crystal & symmetry & method & effective Bohr radius of the Mott-Wannier exciton [Å] & Wannier-Mott exciton binding energy [eV] \\
\hline
Cu2MgGeSe4 & Pc & the Wannier-Mott model (on r2SCAN's masses and permittivity) & 57.1 & 0.014 \\
HfGeTe4 & Cmc2_1 & the Wannier-Mott model (on r2SCAN's masses and permittivity) & 42.5 & 0.012 \\
spinel cadmium indium selenide & - & the Wannier-Mott model (on r2SCAN's masses and permittivity) & 67.0 & 0.013 \\
cristobalite-type BAsO4 & I-4 & the Wannier-Mott model (on r2SCAN's masses and permittivity) & 3.0 & 0.853 \\
copper iodide & Cmcm & the Wannier-Mott model (on r2SCAN's masses and permittivity) & 13.3 & 0.114 \\
Na3Al2As3 & Pmmn & the Wannier-Mott model (on r2SCAN's masses and permittivity) & 17.9 & 0.055 \\
Al2SeS2 & I4_1md & the Wannier-Mott model (on r2SCAN's masses and permittivity) & 9.5 & 0.166 \\
Sr3Cu2As2F2 & R-3m & the Wannier-Mott model (on r2SCAN's masses and permittivity) & 32.2 & 0.031 \\
lithium zinc nitride & F-43m & the Wannier-Mott model (on r2SCAN's masses and permittivity) & 35.5 & 0.031 \\
Ca3C3Cl2 & Cmcm & the Wannier-Mott model (on r2SCAN's masses and permittivity) & 5.1 & 0.315 \\
spinel magnesium indium selenide & - & the Wannier-Mott model (on r2SCAN's masses and permittivity) & 20.6 & 0.051 \\
LiBa2Cd2As3 & P6_3/mmc & the Wannier-Mott model (on r2SCAN's masses and permittivity) & 61.5 & 0.011 \\
Mg3As2 & I-42d & the Wannier-Mott model (on r2SCAN's masses and permittivity) & 22.0 & 0.046 \\